Simulation summary

formula & space group & case & theory & result \\
\hline
RbSb₂O₄(PO₄) & C2/c & - & DFT (r2SCAN) & calculated band gap 3.21 eV \\
LaZnPO & R3̄m & - & DFT (r2SCAN) & mean phonon frequency (La) 134 cm-1; mean phonon frequency (Zn) 136 cm-1; mean phonon frequency (P) 267 cm-1; mean phonon frequency (O) 342 cm-1 \\
NaTl2AlF6 & Fm-3m & - & BLYP & formation energy -2.95 eV per atom \\
CdZnAs₄ & P4₁ & temperature: 900, bands: hse06, carriers: holes, doping: 19 & AMSET without the carriers' screening of phonons (r2SCAN's bands fitted to HSE06's, with spin-orbit coupling) & Seebeck coefficient with 10¹⁹ holes per cm³ at 900 K by AMSET 475 μV/K \\